DFT results

GaInPb2S5 (Cmc21, no. 36) / r²SCAN / electric field gradient Vzz at In 2.69 ×10²¹ V/m² / electric field gradient asymmetry η at the indium nucleus 0.80 / In NQCC (absolute value) 50.1 MHz / max. NQR freq. (In) 7.91 MHz / electric field gradient Vzz at Ga -4.42 ×10²¹ V/m² / electric field gradient asymmetry η at the gallium nucleus 0.36
CoKO8S2 (C2/m, no. 12) / r2SCAN+U / electric field gradient Vzz at K -1.92 ×10²¹ V/m² / electric field gradient asymmetry η at the potassium nucleus 0.18 / K NQCC (absolute value) 2.79 MHz / max. NQR freq. (K) 1.40 MHz / electric field gradient Vzz at Co -18.5 ×10²¹ V/m² / electric field gradient asymmetry η at the cobalt nucleus 0.65
K2CeI4Cl2 (C2/m) / r2SCAN+rVV10 / electric field gradient Vzz at I 8.18 ×10²¹ V/m² / electric field gradient asymmetry η at the iodine nucleus 0.97 / I NQCC (absolute value) 136 MHz / max. NQR freq. (I) 36.2 MHz / electric field gradient Vzz at Cl 1.83 ×10²¹ V/m² / electric field gradient asymmetry η at the chlorine nucleus 0.15
Al6PtY2 (P-3m1, no. 164) / r²SCAN / electric field gradient Vzz at Y 5.39 ×10²¹ V/m² / electric field gradient asymmetry η at the yttrium nucleus 0.00 / electric field gradient Vzz at Al -1.04 ×10²¹ V/m² / electric field gradient asymmetry η at the aluminum nucleus 0.95 / Al NQCC (absolute value) 3.70 MHz / max. NQR freq. (Al) 0.987 MHz
CGaN5Sr4 (P21/c, no. 14) / r²SCAN / electric field gradient Vzz at Ga 21.5 ×10²¹ V/m² / electric field gradient asymmetry η at the gallium nucleus 0.13 / Ga NQCC (absolute value) 89.0 MHz / max. NQR freq. (Ga) 44.6 MHz / electric field gradient Vzz at C -3.88 ×10²¹ V/m² / electric field gradient asymmetry η at the carbon nucleus 0.04
IrRhYZr (P4mm, no. 99) / r²SCAN / electric field gradient Vzz at Y -4.73 ×10²¹ V/m² / electric field gradient asymmetry η at the yttrium nucleus 0.00 / electric field gradient Vzz at Zr 0.36 ×10²¹ V/m² / electric field gradient asymmetry η at the zirconium nucleus 0.00 / Zr NQCC (absolute value) 1.52 MHz / max. NQR freq. (Zr) 0.457 MHz
CCo2Sc2Sn2 (C2/m, no. 12) / r²SCAN / electric field gradient Vzz at Sc -1.65 ×10²¹ V/m² / electric field gradient asymmetry η at the scandium nucleus 0.28 / Sc NQCC (absolute value) 8.80 MHz / max. NQR freq. (Sc) 1.87 MHz / electric field gradient Vzz at Co 1.87 ×10²¹ V/m² / electric field gradient asymmetry η at the cobalt nucleus 1
S2Sb5Se5 (C2/m, no. 12) / r2SCAN+rVV10 / electric field gradient Vzz at S 7.76 ×10²¹ V/m² / electric field gradient asymmetry η at the sulfur nucleus 0.34 / S NQCC (absolute value) 13.0 MHz / max. NQR freq. (S) 6.63 MHz
Y2Rh2Cu15 (R-3m) / r²SCAN / electric field gradient Vzz at Y -2.11 ×10²¹ V/m² / electric field gradient asymmetry η at the yttrium nucleus 0.00 / electric field gradient Vzz at Rh 3.38 ×10²¹ V/m² / electric field gradient asymmetry η at the rhodium nucleus 0.00
GaO6TaV (P42nm, no. 102) / r2SCAN+U / electric field gradient Vzz at Ga 2.05 ×10²¹ V/m² / electric field gradient asymmetry η at the gallium nucleus 0.65 / Ga NQCC (absolute value) 8.47 MHz / max. NQR freq. (Ga) 4.52 MHz / electric field gradient Vzz at Ta 16.7 ×10²¹ V/m² / electric field gradient asymmetry η at the tantalum nucleus 0.07
AgLaS3Sr (Pnma, no. 62) / r²SCAN / electric field gradient Vzz at La 3.94 ×10²¹ V/m² / electric field gradient asymmetry η at the lanthanum nucleus 0.58 / La NQCC (absolute value) 19.6 MHz / max. NQR freq. (La) 4.05 MHz
Li4MnNi3O16P4 (Pm, no. 6) / r2SCAN+U / electric field gradient Vzz at Mn 3.04 ×10²¹ V/m² / electric field gradient asymmetry η at the manganese nucleus 0.30 / Mn NQCC (absolute value) 24.3 MHz / max. NQR freq. (Mn) 7.16 MHz
Cl2Co2O5Sr3 (Imm2, no. 44) / r2SCAN+U / electric field gradient Vzz at Co 14.6 ×10²¹ V/m² / electric field gradient asymmetry η at the cobalt nucleus 0.30 / Co NQCC (absolute value) 149 MHz / max. NQR freq. (Co) 31.6 MHz / electric field gradient Vzz at Cl -1.70 ×10²¹ V/m² / electric field gradient asymmetry η at the chlorine nucleus 0.09
Br6CoK3 (P21/c, no. 14) / r2SCAN+U+rVV10 / electric field gradient Vzz at Co 16.0 ×10²¹ V/m² / electric field gradient asymmetry η at the cobalt nucleus 0.55 / Co NQCC (absolute value) 163 MHz / max. NQR freq. (Co) 33.8 MHz
RuTi4Zr (C2/m, no. 12) / r²SCAN / electric field gradient Vzz at Zr 5.75 ×10²¹ V/m² / electric field gradient asymmetry η at the zirconium nucleus 0.40 / Zr NQCC (absolute value) 24.5 MHz / max. NQR freq. (Zr) 7.13 MHz / electric field gradient Vzz at Ru 4.89 ×10²¹ V/m² / electric field gradient asymmetry η at the ruthenium nucleus 0.89
Ba2FeO6Zn (Fm-3m, no. 225) / r2SCAN+U / electric field gradient Vzz at Ba 0.00 ×10²¹ V/m² / electric field gradient Vzz at Zn 0.00 ×10²¹ V/m² / electric field gradient Vzz at Fe 0.00 ×10²¹ V/m² / electric field gradient Vzz at O 11.4 ×10²¹ V/m² / electric field gradient asymmetry η at the oxygen nucleus 0.00 / O NQCC (absolute value) 7.08 MHz